1. ScAl3 [Pm-3m], on the lattice of ScPt3: DFT-PBEsol density of states within about 0.2 eV of the Fermi level 0.278 states/eV per atom, mean Fermi velocity 8.275 10⁵ m/s, Drude plasma energy (mean over directions) 5.978 eV, resistivity times mean free path, ρλ (mean over directions) 12.49 10⁻¹⁶ Ω m²
2. Y2PBr2 [R-3m]: r²SCAN+rVV10 formation energy -2.0 eV per atom
3. SrCdSi [P-6m2]: DFT-r2SCAN resistivity times mean free path, ρλ (mean over directions) 32.27 10⁻¹⁶ Ω m², resistivity times mean free path, ρλ (in the basal plane) 28.79 10⁻¹⁶ Ω m², resistivity times mean free path, ρλ (along c) 42.59 10⁻¹⁶ Ω m², Poisson's ratio (Hill average) 0.231, longitudinal speed of sound in a polycrystal 4.354 km/s, transverse speed of sound in a polycrystal 2.576 km/s
4. alpha-TiCl3 [R-3], sheet, 2 layers: r²SCAN+D3(BJ) (remark: doubtful: the reference from which the result counts may be unsound) cleavage energy 0.1 J/m²
5. orthorhombic TlHCO2 (thallium formate) [Pnna, orthorhombic]: r²SCAN, of the electrons alone, at long wavelengths refractive index 1.813, birefringence 0.067
6. cubic TlSb (thallium antimonide) [Pm-3m, cubic]: DFT (LDA) net magnetic moment 0.0 μB per atom
7. rhombohedral LaAuO2 [R-3m, rhombohedral]: DFT-r2SCAN volume 19 Å³ per atom
8. tetragonal K2BaMnS4 [I-42m, tetragonal]: DFT-PBE density 2.95 g/cm³, cohesive energy 3.58 eV/atom